CaB2HfO6 in R-3c, -3.6% biaxial strain in the (0001) plane by HSE06+BSE -> binding energy Eb of the lowest-energy direct exciton 1.183 eV, lowest bright exciton energy 5.702 eV, BSE refractive index at 589 nm 1.832
YTeS in Cm, No. 8 by HSE06 -> density ρ 4.771 g/cm^3, mean nearest-neighbour distance 2.665 angstrom, unit cell dimension a 10.20 angstrom, lattice constant b 4.705 angstrom, lattice parameter c 7.217 angstrom, conventional unit cell angle β 92.31 deg
In2GaF5 in I4mm by HSE06 -> calculated bandgap energy 3.4 eV
B1 tantalum carbide, dilute Sb solute by r2SCAN (remark: it replaces Ta) -> ΔH_sol at saturation 4.73 eV, misfit volume ΔV 4.7 Å³ per solute atom